First-principles data

CrRh (Cmmm) | DFT-r2SCAN | mean field temperature 1660 K | Curie Weiss temperature -1580 K | magnon bandwidth 374 meV
ScCr₂Ga₄ (I4/mmm, #139) | DFT-r2SCAN (remark: With all its spins parallel, the crystal lies 169 meV per spin above this order in r2SCAN, which is far less than in the model. So its spins don't follow the model, and none of these values can be relied on) | mean field temperature 1690 K | Curie Weiss temperature -1590 K | magnon bandwidth 387 meV | fastest magnon speed 120 km/s
LuCrO₂ (P2/c, #13) | DFT-r2SCAN | mean field temperature 792 K | Curie Weiss temperature -907 K | magnon bandwidth 108 meV | fastest magnon speed 36 km/s | slowest magnon speed 5.4 km/s
V₃Fe (Pm3̄n, #223) | DFT-r2SCAN (remark: With all its spins parallel, the crystal lies 24 meV per spin above this order in r2SCAN, which is far more than in the model. So its spins don't follow the model, and none of these values can be relied on) | mean field temperature 210 K | magnon bandwidth 95 meV
Ba₅V₅O₁₄ (C2, #5) | r2SCAN+U | mean field temperature 221 K | Curie Weiss temperature 155 K
La₂Co₂Zn₂C (C2/m, #12) | DFT-r2SCAN (remark: The state that began with all its spins parallel has lost its moments, and lies 21 meV per spin above this order in r2SCAN, which is far less than parallel spins do in the model. So its spins don't follow the model, and none of these values can be relied on) | mean field temperature 340 K | magnon bandwidth 252 meV | fastest magnon speed 95 km/s
CaMnF5 (C2/c) | r2SCAN+U | mean field temperature 84 K | Curie Weiss temperature -82 K | magnon bandwidth 11 meV | fastest magnon speed 6.4 km/s | slowest magnon speed 0.35 km/s
Ca₂MnS₃ (Pnma, #62) | DFT-r2SCAN | mean field temperature 294 K | Curie Weiss temperature -350 K
GaCr5S8 (Cm) | DFT-r2SCAN | mean field temperature 182 K | magnon bandwidth 51 meV
LiAc2RuO6 (P21/c) | DFT-r2SCAN | mean field temperature 64 K | Curie Weiss temperature -172 K | magnon bandwidth 21 meV | fastest magnon speed 13 km/s
V₃Sn (Pm3̄n, #223) | DFT-r2SCAN (remark: The state that began with all its spins parallel has lost its moments, and lies 55 meV per spin above this order in r2SCAN, which is far less than parallel spins do in the model. So its spins don't follow the model, and none of these values can be relied on) | mean field temperature 1030 K | Curie Weiss temperature -2520 K | magnon bandwidth 497 meV | fastest magnon speed 130 km/s
Sc₆RuGe₂ (P6̄2m, #189) | DFT-r2SCAN | mean field temperature 36 K | Curie Weiss temperature 30 K | magnon bandwidth 167 meV
VRhAs (Pnma) | DFT-r2SCAN | mean field temperature 892 K | Curie Weiss temperature -888 K | magnon bandwidth 234 meV | fastest magnon speed 77 km/s
LaFe2SiP (I4mm) | DFT-r2SCAN (remark: With all its spins parallel, the crystal lies 71 meV per spin above this order in r2SCAN, which is far less than in the model. So its spins don't follow the model, and none of these values can be relied on) | mean field temperature 462 K | Curie Weiss temperature -673 K | magnon bandwidth 434 meV | fastest magnon speed 100 km/s | slowest magnon speed 45 km/s
Sc₃Co₂Ge₃ (Cmcm, #63) | DFT-r2SCAN | mean field temperature 303 K | Curie Weiss temperature 256 K | magnon bandwidth 322 meV
Co₅RuAl₆ (Cmmm, #65) | DFT-r2SCAN (remark: With all its spins parallel, the crystal lies 1.7 meV per spin above this order in r2SCAN, which is far less than in the model. So its spins don't follow the model, and none of these values can be relied on) | mean field temperature 118 K | Curie Weiss temperature -65 K | magnon bandwidth 198 meV | fastest magnon speed 53 km/s